Simulation summary

| compound | space group | theory | lowest zone-centre optic mode frequency (negative when imaginary) [cm⁻¹] |
|---|---|---|---|
| LaAgGa2 | R-3m | vdW-DF2 | 37.90 |
| SnIr2Y | No. 139 | MACE-MPA-0 (machine-learned potential) | 97.30 |
| FeNbW | No. 74 | HISS | 90.01 |
| TiPtGe | P-6m2 | SevenNet-l3i5 (machine-learned potential) | 73.59 |